Q: What does mTASK give for the (001) surface of RhSbS (P213) (12.0 Å film)?
A: The surface ionization potential (IP) is 4.7 eV.

Task: estimate the DFT-r2SCAN result for Sr2MgPt (Cmcm, no. 63).
Answer: reflectivity at 450 nm 46 %, reflectivity at 550 nm 51 %, reflectivity at 633 nm 61 % and reflectivity at 650 nm 61 %